Al₃B₅C (space group Amm2, No. 38) by DFT (PBE) -> volume of the conventional unit cell 156.3 Å³, number of formula units Z 2
C15 HfV2 (space group Fd-3m) by r2SCAN0 -> unit cell volume 425.5 Å³, number of atoms in the cell 24
KMgP (space group P4/nmm, No. 129) by DFT (LDA) -> cell volume (Z = 2) 143.1 Å³
ordered W₀.₅Mo₀.₅S₁.₅Se₀.₅ (space group P3m1, No. 156) by PBE+D3(BJ) -> volume of the unit cell 107.4 Å³, number of atoms in the cell 6
SbVO4 (space group I-4m2) by SevenNet-0 (machine-learned potential) (remark: not the ground state) -> unit-cell volume 155.8 Å³, number of atoms in the cell 12
TiZnGe (space group P-6m2) by optPBE-vdW -> unit cell volume (Z = 1) 47.15 Å³, volume per atom 15.72 Å³
In2CrF5 (space group C2/m) by r2SCAN+U+rVV10 -> cell volume V (16 atoms) 265.3 Å³, volume per atom 16.58 Å³
MgLaCuP2 (space group Cm) by DFT (r2SCAN) -> conventional cell volume 206.3 Å³, number of formula units Z 2